Calculated properties

According to DFT-HSE06, a substitutional Co impurity at the Ge site in ordered GeSe0.875S0.125 (P-1) (2i site at (0.33, 0.73, 0.63)) has an acceptor level (0/-1) above Ev of 0.95 eV and an acceptor level (0/-1) below Ec of 0.48 eV.
According to r²SCAN with HSE06 band edges, a substitutional Ge impurity at the B site in β-tin tetraborate (Wyckoff position 4b at (0.12, 0.67, 0.45)) (remark: further charges may be stable) has a transition level (+1/-1) above Ev of 3.07 eV, a transition level (+1/-1) below Ec of 1.72 eV, a transition level (-1/-3) above Ev of 4.28 eV and a transition level (-1/-3) below Ec of 0.52 eV.
At the DFT-HSE06 level, a missing O atom complexed with a substitutional Si impurity at the Al site in alpha-aluminum oxide (R-3c) (remark: Si_Al–v_O(-3) can rearrange into a lower defect; Si_Al–v_O can rearrange into a lower defect) shows a triple acceptor level (-2/-3) above Ev of 7.44 eV and a triple acceptor level (-2/-3) below Ec of 0.66 eV.
At the r²SCAN with HSE06 band edges level, F on S's site in BiCu3S3 (P212121) (site 4a at 0.09 0.81 0.43) shows a transition level (+1/-1) above Ev of 1.04 eV and a transition level (+1/-1) below Ec of 0.67 eV.
According to DD-RSH-CAM, a missing Sc atom in ScIn(BO3)2 (R-3) has a triple acceptor level (-2/-3) above Ev of 3.45 eV and a triple acceptor level (-2/-3) below Ec of 4.20 eV.
According to DFT-HSE06, a substitutional Al impurity at the Zr site in ordered PbZr0.75Ti0.25O3 (P1) (1a site at (0.14, 0.69, 0.37)) has a transition level (+3/+1) above Ev of 0.47 eV, a transition level (+3/+1) below Ec of 3.50 eV, a transition level (+1/-1) above Ev of 0.53 eV and a transition level (+1/-1) below Ec of 3.45 eV.
At the PBE0 level, a substitutional Ti impurity at the In site complexed with a substitutional N impurity at the O site in cubic indium(III) oxide (remark: N_O–Ti_In(+5) may not be converged) shows a transition level (+5/+3) above Ev of 0.85 eV.
According to DFT-HSE06, a substitutional Li impurity at the Cd site in Cs2CdSn3Se8 (P2_12_12_1) (remark: further charges may be stable) has an acceptor level (0/-1) above Ev of 0.62 eV and an acceptor level (0/-1) below Ec of 1.40 eV.
According to r²SCAN+rVV10 with HSE06 band edges, a substitutional O impurity at the P site in Sr2AlGeP (P2_1/m) has a donor level (+1/0) above Ev of 0.67 eV and a donor level (+1/0) below Ec of 0.02 eV.
At the r²SCAN with HSE06 band edges level, a substitutional Mg impurity at the Cu site in Y3Cu3Sb4 (I-43d) shows a donor level (+1/0) above Ev of 0.62 eV and a donor level (+1/0) below Ec of 0.01 eV.
At the DFT-HSE06 level, a missing Sn atom complexed with a substitutional Nb impurity at the Sn site in cassiterite (stannic oxide) (remark: Nb_Sn–v_Sn(+1) can rearrange into a lower defect; the host may rearrange around Nb_Sn–v_Sn(+1); the host may rearrange around Nb_Sn–v_Sn(0); Nb_Sn–v_Sn can rearrange into a lower defect) shows a donor level (+1/0) above Ev of 1.32 eV and a donor level (+1/0) below Ec of 1.52 eV.
At the DFT-HSE06 level, a substitutional Nb impurity at the Si site in MgSiAsP (Cc) shows a donor level (+1/0) above Ev of 0.77 eV, a donor level (+1/0) below Ec of 1.10 eV, an acceptor level (0/-1) above Ev of 1.74 eV and an acceptor level (0/-1) below Ec of 0.12 eV.
At the r²SCAN with HSE06 band edges level, a substitutional La impurity at the Ca site in calcium zinc oxysulfide (CaZnOS) (P6_3mc) (remark: further charges may be stable) shows a transition level (+1/-1) above Ev of 3.94 eV and a transition level (+1/-1) below Ec of 0.10 eV.
At the DD-RSH-CAM level, a substitutional Mo impurity at the As site in SbO(AsO4) (P2_12_12_1) (remark: further charges may be stable) shows a donor level (+1/0) above Ev of 4.60 eV and a donor level (+1/0) below Ec of 1.70 eV.
At the DD-RSH-CAM level, a substitutional Li impurity at the Zn site in α-zinc metaphosphate (remark: further charges may be stable) shows an acceptor level (0/-1) above Ev of 2.82 eV and an acceptor level (0/-1) below Ec of 6.95 eV.
According to DFT-r2SCAN, antisite O on the N sublattice complexed with a substitutional B impurity at the Si site in disilicon dinitride oxide (Si2N2O) (Cmc2_1) has a transition level (0/-2) above Ev of 5.07 eV.
At the DFT-HSE06 level, a substitutional C impurity at the N site complexed with a substitutional As impurity at the N site in wurtzite gallium(III) nitride shows a triple donor level (+3/+2) above Ev of 0.09 eV, a triple donor level (+3/+2) below Ec of 3.10 eV, a double donor level (+2/+1) above Ev of 0.15 eV, a double donor level (+2/+1) below Ec of 3.04 eV, a donor level (+1/0) above Ev of 1.03 eV and a donor level (+1/0) below Ec of 2.17 eV.
According to DFT-HSE06, Ni on Zn's site in ZnGaON (Pca21) has a donor level (+1/0) above Ev of 0.51 eV and a donor level (+1/0) below Ec of 2.16 eV.
At the DFT-HSE06 level, Ti on Hf's site next to Y on Hf's site in HfZrO4 (Pc) (an ordered alloy) shows an acceptor level (0/-1) above Ev of 0.73 eV, an acceptor level (0/-1) below Ec of 4.86 eV, a double acceptor level (-1/-2) above Ev of 3.95 eV, a double acceptor level (-1/-2) below Ec of 1.63 eV, a triple acceptor level (-2/-3) above Ev of 5.26 eV and a triple acceptor level (-2/-3) below Ec of 0.32 eV.
According to r²SCAN+rVV10 with HSE06 band edges, interstitial Ru in galena (lead(II) sulfide) (remark: further charges may be stable) has a triple donor level (+3/+2) above Ev of 0.23 eV, a triple donor level (+3/+2) below Ec of 0.57 eV, a double donor level (+2/+1) above Ev of 0.46 eV and a double donor level (+2/+1) below Ec of 0.35 eV.
According to DD-RSH-CAM, a substitutional F impurity at the O site in LaBiCu2O2S2 (P4mm) (remark: further charges may be stable) has a donor level (+1/0) above Ev of 1.76 eV and a donor level (+1/0) below Ec of 0.00 eV.
According to DFT-r2SCAN, Ca on Ga's site next to interstitial Ga in beta-Ga2O3 (C2/m) has a transition level (+2/0) above Ev of 3.10 eV.
According to DFT-HSE06, a substitutional S impurity at the O site complexed with a substitutional La impurity at the Hf site in monoclinic hafnia (remark: a level of La_Hf–S_O may be missing) has a transition level (+1/-1) above Ev of 2.30 eV and a transition level (+1/-1) below Ec of 3.39 eV.
According to r²SCAN with HSE06 band edges, a substitutional N impurity at the S site in ScInS2 (R-3m) has an acceptor level (0/-1) above Ev of 0.00 eV and an acceptor level (0/-1) below Ec of 0.83 eV.
According to DFT-HSE06, a substitutional F impurity at the O site in C4H2Cl2N4O2 (C2/c) (8f (0.02, 0.16, 0.08)) has a donor level (+1/0) above Ev of 0.94 eV, a donor level (+1/0) below Ec of 2.56 eV, an acceptor level (0/-1) above Ev of 2.16 eV and an acceptor level (0/-1) below Ec of 1.34 eV.
At the DD-RSH-CAM level, a missing As atom in Sr2Zn2As3 (C2/m) (4i site at (0.43, 0, 0.38)) shows a donor level (+1/0) above Ev of 0.54 eV, a donor level (+1/0) below Ec of 0.14 eV, an acceptor level (0/-1) above Ev of 0.62 eV and an acceptor level (0/-1) below Ec of 0.06 eV.
According to r²SCAN with HSE06 band edges, C on P's site in PdP2 (C2/c) has an acceptor level (0/-1) above Ev of 0.02 eV and an acceptor level (0/-1) below Ec of 0.98 eV.
At the DD-RSH-CAM level, a substitutional N impurity at the O site in La2ZnPdO6 (P2_1/c) (on the 4e position, fractional coordinates 0.26, 0.71, 0.04) shows a donor level (+1/0) above Ev of 1.55 eV, a donor level (+1/0) below Ec of 2.11 eV, an acceptor level (0/-1) above Ev of 2.48 eV and an acceptor level (0/-1) below Ec of 1.18 eV.
At the DD-RSH-CAM level, interstitial H in AgPtO2 (P2/m) shows a donor level (+1/0) above Ev of 1.94 eV, a donor level (+1/0) below Ec of 0.04 eV, an acceptor level (0/-1) above Ev of 1.95 eV and an acceptor level (0/-1) below Ec of 0.03 eV.
According to DFT-r2SCAN, P on C's site next to P on Si's site in 4H-SiC (P63mc) has a transition level (+2/0) above Ev of 2.04 eV.
At the r²SCAN with HSE06 band edges level, a missing O atom in CsY(SeO4)2 (P-3m1) (Wyckoff 2d, x = 1/3, y = 2/3, z = 0.09) (remark: further charges may be stable; The perfect crystal gains by a distortion that a defect or a carrier set off in another calculation, so it is probably unstable at 0 K, and these numbers are for the undistorted form) shows a double donor level (+2/+1) above Ev of 0.07 eV, a double donor level (+2/+1) below Ec of 6.09 eV, a donor level (+1/0) above Ev of 1.05 eV and a donor level (+1/0) below Ec of 5.11 eV.
According to r²SCAN with HSE06 band edges, a substitutional Se impurity at the As site in platinum diarsenide (PtAs2) (Pa-3) (remark: further charges may be stable) has a donor level (+1/0) above Ev of 0.61 eV and a donor level (+1/0) below Ec of 0.00 eV.